At the r2SCAN level, Co2PdPt4Cu (P4mm) shows an electronic DOS at the Fermi energy of 0.85 per eV per atom.